DFT results

Q: What does DFT (LDA) give for orthorhombic WNbO4 (Cmmm)?
A: The cell volume is 135.4 Å³, the number of atoms in the cell is 12 and the volume per atom is 11.29 Å³.

Task: estimate the DFT (r2SCAN) result for Ru7IrO16 (Immm).
Answer: cell volume 503.5 Å³ and number of atoms in the cell 48

Q: What does PBEsol+U+SOC give for CuAl3P2S2 (P-4m2)?
A: The cell volume is 155.5 Å³, the number of atoms in the cell is 8 and the volume per atom is 19.44 Å³.

Q: What does rev-vdW-DF2 give for trigonal Cs3HF2 (P-3m1)?
A: The cell volume is 174.2 Å³ and the number of formula units Z is 1.

Q: What does DFT (r2SCAN) give for Li6IrPt2 (R-3m)?
A: The cell volume (hexagonal axes) is 360.7 Å³ and the number of atoms in the cell is 27.

Task: estimate the MACE-MPA-0 (machine-learned potential) result for tetragonal CaZn2Al2 (P4/mmm).
Answer: cell volume 96.98 Å³ and number of atoms in the cell 5

Task: estimate the r2SCAN+rVV10 result for rhombohedral Mg3Pd4Sb (R-3m).
Answer: cell volume (hexagonal axes, Z = 3) 388.1 Å³

Task: estimate the rev-vdW-DF2 result for hexagonal CaGa2P2 (P63/mmc).
Answer: cell volume 210.5 Å³, number of atoms in the cell 10 and volume per atom 21.05 Å³

Q: What does PET-OMat-S (machine-learned potential) give for Cr3Fe3Ge2 (R32)?
A: The cell volume (hexagonal axes) is 284.6 Å³ and the number of formula units Z is 3.

Task: estimate the DFT-PBE result for tetragonal CsRh2BiSb (I4mm).
Answer: cell volume 294.1 Å³, number of atoms in the cell 10 and volume per atom 29.41 Å³

Q: What does DFT-PBEsol give for L12 Ni3Pd (Pm-3m)?
A: The cell volume is 46.08 Å³ and the number of atoms in the cell is 4.

Q: What does DFT (r2SCAN) give for orthorhombic TaNi6Zn5 (Cmmm)?
A: The cell volume (Z = 2) is 289.0 Å³ and the volume per atom is 12.04 Å³.

Task: estimate the DFT-PBE result for tetragonal Zn2STe (P-4m2).
Answer: cell volume 98.48 Å³ and number of formula units Z 1

Q: What does DFT (r2SCAN) give for hexagonal LiAuAl (P63/mmc)?
A: The cell volume is 94.14 Å³, the number of atoms in the cell is 6 and the volume per atom is 15.69 Å³.

Task: estimate the PET-MAD-S 1.6+D3(BJ) (machine-learned potential) result for rhombohedral Sr8SnPbO12 (R-3).
Answer: cell volume (hexagonal axes, 66 atoms) 1028 Å³

Q: What does r2SCAN+rVV10 give for Th2H(NH2)N2 (Cm)?
A: The cell volume is 199.2 Å³, the number of atoms in the cell is 16 and the volume per atom is 12.45 Å³.

Task: estimate the DFT-PBEsol result for orthorhombic TaNbMo2P4 (Pmm2).
Answer: cell volume 118.5 Å³, number of formula units Z 1 and volume per atom 14.82 Å³

Q: What does DFT (LDA) give for tetragonal CoAgSn4 (P4/mmm)?
A: The cell volume is 127.1 Å³ and the number of formula units Z is 1.

Task: estimate the DFT (r2SCAN) result for tetragonal Hf2TaSi2 (P4/mbm).
Answer: cell volume 171.0 Å³ and number of atoms in the cell 10

Q: What does DFT-PBEsol give for orthorhombic TiNb2 (Cmcm)?
A: The cell volume (12 atoms) is 204.8 Å³.

Q: What does RPBE give for tetragonal Zr2PtNi (P4/mmm)?
A: The cell volume (Z = 1) is 72.14 Å³.

Q: What does rev-vdW-DF2 give for WSeTe (P-6m2)?
A: The cell volume is 138.2 Å³, the number of formula units Z is 2 and the volume per atom is 23.03 Å³.

Task: estimate the revPBE+D3 result for monoclinic KCu4AsS4 (P21).
Answer: cell volume (20 atoms) 363.8 Å³ and volume per atom 18.19 Å³

Task: estimate the DFT (r2SCAN) result for orthorhombic Mn13Pd7Si (Imm2).
Answer: cell volume 612.8 Å³, number of atoms in the cell 42 and volume per atom 14.59 Å³